DFT results

Cd2MgSe3(10-10) surface in P-3m1, 6.8 Å film by PBEsol → CBM depth below vacuum 3.73 eV
ZnMg2O3(110) surface in Cmc2_1, 9.8 Å film by HSE06 → CBM depth below vacuum 2.74 eV
SnZn2GeP4(101) surface in I-4, half a plane of P termination above Zn, P and Ge, from the bulk band edges by r2SCAN → CBM depth below vacuum 3.69 eV
antiperovskite Sr3GeO(110) surface in Pnma, half a plane of Sr4Ge2 termination above Sr, from the bulk band edges by r²SCAN+rVV10 → CBM depth below vacuum 1.86 eV
Y3Ba2Si2O8F5(100) surface in Pba2, F termination above O, from the bulk band edges by HSE06 → CBM depth below vacuum 0.85 eV
Ge2TeS in P21/m, (001) surface, ending in S over Ge, from the bulk band edges by HSE06 → CBM depth below vacuum 4.07 eV
post-perovskite MgGeO3(011) surface, O termination above O and O, from the bulk band edges by r2SCAN → CBM depth below vacuum 4.99 eV
Be2SrN2(100) surface in I4/mcm, 11.2 Å film by TASK → CBM depth below vacuum 1.44 eV
WNbLiO6(110) surface in P-42_1m, O termination above 2 O, from the bulk band edges by HSE06 → CBM depth below vacuum 4.60 eV
Y2BiSbO8 in Cmmm, (010) surface, 10.8 Å film by r²SCAN+rVV10 → CBM depth below vacuum 6.42 eV
LiCaUF8 in I-4, (112) surface, ending in F over F and F, from the bulk band edges by r²SCAN+U → CBM depth below vacuum 6.55 eV
Ba2Se3 in Cmc21, (010) surface, 4.4 Å film by PBEsol → CBM depth below vacuum 2.88 eV
FeCrO3 in R-3, (01-12) surface, ending in 2 O over Fe, from the bulk band edges by HSE06 → CBM depth below vacuum 3.70 eV
CH3O3PPb(10-10) surface in R-3, H (out of H2O) termination above H, HC (out of H3CPO), H, H, CO, O (out of HO), H2P (out of H2CP), Pb, O, HO (out of H2O) and CO, from the bulk band edges by r²SCAN+rVV10 → CBM depth below vacuum 1.72 eV
Zn2SnO4 in P4122, (001) surface, ending in half a plane of Zn over ZnSnO4, from the bulk band edges by r2SCAN → CBM depth below vacuum 4.48 eV [observed: Zn2SnO4 (Fd-3m): surface electron affinity 4.33 eV]
CdCu2SiSe3Te(010) surface in Cm, 8.2 Å film by HSE06 → CBM depth below vacuum 3.80 eV